DFT results

Q: What does HSE06 + spin-orbit coupling give for conduction electrons in CsHS<sub>2</sub>O<sub>7</sub> in P-1, no. 2?
A: The peak relaxation-time-normalized power factor at 300 K is 3.1 ×10¹⁰ W/(m K² s), the peak relaxation-time-normalized power factor at 600 K is 8.5 ×10¹⁰ W/(m K² s) and the peak relaxation-time-normalized power factor at 900 K is 15 ×10¹⁰ W/(m K² s).

Q: What does DFT (r2SCAN) give for CaHfZn<sub>2</sub> in P4/mmm, no. 123?
A: The ρλ product along the least favorable axis is 45.4 ×10⁻¹⁶ Ω m².

Task: estimate the DFT (r2SCAN) result for Ir<sub>3</sub>Zn<sub>5</sub> in I4/mmm, no. 139.
Answer: perceptual lightness L* 80, CIELAB a* 0.00, CIELAB yellow-blue coordinate b* 7 and chroma C* 7

Q: What does GLLB-SC give for Ca2B2SiO7 in P-421m (-1% uniaxial strain along [100]) (remark: doubtful)?
A: The directionally averaged hole effective mass (harmonic mean) is 3.530 m₀.

Q: What does r2SCAN + spin-orbit coupling give for holes in PtSnSe4 in P2/m (remark: The undoped crystal's own electrons and holes change the coefficient by 10 μV/K or more up to 10¹⁸ per cm³ at 600 K and up to 10¹⁹ at 900 K, and the second set's often at heavier doping and lower temperature too. Those values hang on the gap, and on giving electrons and holes the same relaxation time. r2SCAN usually makes a gap too narrow. HSE06 gives these bands a gap of 0.86 eV)?
A: The thermoelectric power (TEP) at 900 K with doping of 1e+18 per cubic centimetre is 10 μV/K, the thermoelectric power (TEP) at 900 K with doping of 1e+19 per cubic centimetre is 186 μV/K, the thermoelectric power (TEP) at 900 K with doping of 1e+20 per cubic centimetre is 214 μV/K and the thermoelectric power (TEP) at 900 K with doping of 1e+21 per cubic centimetre is 88 μV/K.

Q: What does r2SCAN+rVV10 give for SrHgPaCl<sub>6</sub> in P-31c, no. 163?
A: The in-plane electron effective mass m*<sub>ab</sub> is 20 m₀.

Q: What does DFT (r2SCAN) give for Cs<sub>2</sub>SrCaF<sub>6</sub> in P4/mmm, no. 123?
A: The hull distance is 21 meV per atom, the cohesive energy is 4.75 eV per atom and the theoretical density is 4.20 g/cm^3.

Q: What does r2SCAN shifted to the HSE06 gap give for half-Heusler TmNiSb (remark: 4f levels left out)?
A: The long-wavelength limit of the optical refractive index n<sub>∞</sub> is 3.95, the electronic part of the relative permittivity (ε<sub>el</sub>) is 15.6, the refractive index at 589 nm is 4.80, the E<sub>onset</sub> (direct absorption, α = 1/μm) is 1.52 eV, the calculated absorption onset relative to the band gap is 1.12 eV and the E<sub>onset</sub> (direct absorption, α = 10/μm) is 1.57 eV.